Calculated properties

cubic CuBa4Sb3O12 (space group Im-3m) | r2SCAN meta-GGA | heat capacity at 50 K and constant volume 94 J/(mol K) | heat capacity at 100 K and constant volume 220 J/(mol K) | heat capacity at 200 K and constant volume 356 J/(mol K) | heat capacity at 298 K and constant volume 418 J/(mol K) | heat capacity at 600 K and constant volume 476 J/(mol K) | heat capacity at 1000 K and constant volume 490 J/(mol K)
PrTeCl (space group P4/nmm) | r²SCAN+rVV10 | heat capacity at 50 K and constant volume 30.3 J/(mol K) | heat capacity at 100 K and constant volume 55.2 J/(mol K) | heat capacity at 200 K and constant volume 68.7 J/(mol K) | heat capacity at 298 K and constant volume 72.0 J/(mol K) | heat capacity at 600 K and constant volume 74.1 J/(mol K) | heat capacity at 1000 K and constant volume 74.7 J/(mol K)
monoclinic AgScC2O6 (space group C2/c) | r2SCAN meta-GGA | heat capacity at 50 K and constant volume 38 J/(mol K) | heat capacity at 100 K and constant volume 83 J/(mol K) | heat capacity at 200 K and constant volume 131 J/(mol K) | heat capacity at 298 K and constant volume 159 J/(mol K) | heat capacity at 600 K and constant volume 207 J/(mol K) | heat capacity at 1000 K and constant volume 230 J/(mol K)
orthorhombic AgNa3O2 (space group Ibam) | r2SCAN meta-GGA | heat capacity at 50 K and constant volume 25.8 J/(mol K) | heat capacity at 100 K and constant volume 70.2 J/(mol K) | heat capacity at 200 K and constant volume 116.4 J/(mol K) | heat capacity at 298 K and constant volume 132.6 J/(mol K) | heat capacity at 600 K and constant volume 145.2 J/(mol K) | heat capacity at 1000 K and constant volume 148.2 J/(mol K)
tetragonal Zn2SiO4 (space group I-42m) | r2SCAN meta-GGA | heat capacity at 50 K and constant volume 20.3 J/(mol K) | heat capacity at 100 K and constant volume 52.5 J/(mol K) | heat capacity at 200 K and constant volume 95.9 J/(mol K) | heat capacity at 298 K and constant volume 122.5 J/(mol K) | heat capacity at 600 K and constant volume 156.1 J/(mol K) | heat capacity at 1000 K and constant volume 167.3 J/(mol K) [experiment: Zn2SiO4 (willemite, R-3): heat capacity = 123.34 J/(mol K) (298 K)]
δ-ZnAu2(CN)4 (space group C2/c) | r2SCAN meta-GGA | heat capacity at 50 K and constant volume 67 J/(mol K) | heat capacity at 100 K and constant volume 116 J/(mol K) | heat capacity at 200 K and constant volume 176 J/(mol K) | heat capacity at 298 K and constant volume 205 J/(mol K) | heat capacity at 600 K and constant volume 235 J/(mol K) | heat capacity at 1000 K and constant volume 252 J/(mol K)
RbHf2(PO4)3 (space group R-3c) | r2SCAN meta-GGA | heat capacity at 50 K and constant volume 67 J/(mol K) | heat capacity at 100 K and constant volume 142 J/(mol K) | heat capacity at 200 K and constant volume 241 J/(mol K) | heat capacity at 298 K and constant volume 301 J/(mol K) | heat capacity at 600 K and constant volume 389 J/(mol K) | heat capacity at 1000 K and constant volume 425 J/(mol K)
rhombohedral GaMg2SbO6 (space group R3) | r2SCAN meta-GGA | heat capacity at 50 K and constant volume 13 J/(mol K) | heat capacity at 100 K and constant volume 54 J/(mol K) | heat capacity at 200 K and constant volume 136 J/(mol K) | heat capacity at 298 K and constant volume 182 J/(mol K) | heat capacity at 600 K and constant volume 229 J/(mol K) | heat capacity at 1000 K and constant volume 242 J/(mol K)